Simulation summary

formula & symmetry & functional & remark & result \\
\hline
AgY5Se4 & C2/m, no. 12 & DFT (r2SCAN) & - & conventional cell volume 489.8 Å³; number of atoms in the cell 20 \\
Al2Fe3W & Cmmm, no. 65 & DFT (r2SCAN) & - & conventional cell volume (12 atoms) 145.3 Å³ \\
PbCd3S3Se & P3m1, no. 156 & DFT (PBE) & - & conventional cell volume (Z = 1) 234.9 Å³ \\
Ag5Mg6Ge & P2/m, no. 10 & DFT (r2SCAN) & - & conventional cell volume (Z = 1) 218.0 Å³ \\
ZnMgSeS & R3m, no. 160 & hybrid DFT (HSE06) & - & conventional cell volume (hexagonal axes) 275.9 Å³; number of atoms in the cell 12; volume per atom 22.99 Å³ \\
In2CuAsTe2 & I-4m2, no. 119 & DFT (r2SCAN) & - & conventional cell volume (Z = 2) 356.7 Å³ \\
B2 ScAg & Pm-3m & DFT (PBEsol) & - & conventional cell volume (2 atoms) 38.69 Å³ \\
Ni2LaSi2 & I4/mmm, no. 139 & DFT (r2SCAN) & - & conventional cell volume 162.5 Å³; number of atoms in the cell 10 \\
Cd5Se3Te2 & Immm, no. 71 & SCAN+rVV10 & - & conventional cell volume 492.5 Å³; number of formula units Z 2 \\
AgLaO3 & Pm-3m, no. 221 & DFT (r2SCAN) & - & conventional cell volume (5 atoms) 66.93 Å³ \\
La4Al3FeO12 & Im-3m & DFT (PBE) & doubtful & conventional cell volume 443.9 Å³; number of atoms in the cell 40 \\
Au3Pd7Mn2 & Fmmm, no. 69 & DFT (r2SCAN) & - & conventional cell volume (48 atoms) 747.4 Å³ \\
GaYI & P-3m1, no. 164 & optB88-vdW & - & conventional cell volume (Z = 2) 174.9 Å³ \\
L10 AuCu & P4/mmm & PET-OMat-S (machine-learned potential) & - & conventional cell volume 29.77 Å³; number of atoms in the cell 2 \\
MgCdHg2Se4 & Pmm2 & DFT (PBEsol) & - & conventional cell volume 224.6 Å³; number of formula units Z 1 \\
Cu2GeTeS2 & Imm2, no. 44 & DFT (r2SCAN) & - & conventional cell volume 250.3 Å³; number of formula units Z 2 \\